r2SCAN run on Pd2Si (space group Fm-3m) finished: unit cell volume (Z = 4) = 184.4 Å³
r2SCAN+rVV10 run on AlSiSe3 (space group P-31m) finished: unit cell volume = 228.0 Å³, number of atoms in the cell = 10
PBEsol run on NaRbBr2 (space group P4/mmm) finished: unit cell volume = 137.4 Å³, number of formula units Z = 1, volume per atom = 34.34 Å³
PBEsol run on La3Ag2NiGa2Sn (space group Cm) finished: unit cell volume = 803.0 Å³, number of atoms in the cell = 36, volume per atom = 22.31 Å³
r2SCAN run on WVTa (space group Imma) finished: volume of the conventional unit cell = 193.0 Å³, number of atoms in the cell = 12
r2SCAN+rVV10 run on Ge3Sb16Se30 (space group P3m1) finished: volume of the unit cell = 1683 Å³, number of atoms in the cell = 49
PBEsol run on Ge-III finished: volume of the unit cell = 246.2 Å³, number of atoms in the cell = 12
LAK run on IrSbTe (space group Pmn21) finished: conventional cell volume = 144.8 Å³, number of formula units Z = 2
LDA run on Ta2LiNaO6 (space group R3) finished: unit cell volume (hexagonal axes) = 329.8 Å³, number of formula units Z = 3
PET-OMat-S (machine-learned potential) run on rock-salt CrN (remark: not the ground state) finished: unit cell volume (Z = 4) = 70.34 Å³
PBEsol run on Zn3Pt (space group I4/mmm) finished: unit-cell volume = 220.4 Å³, number of formula units Z = 4, volume per atom = 13.77 Å³
PET-OMat-S (machine-learned potential) run on PtCo3Fe (space group P2_1/m) finished: cell volume (Z = 2) = 121.4 Å³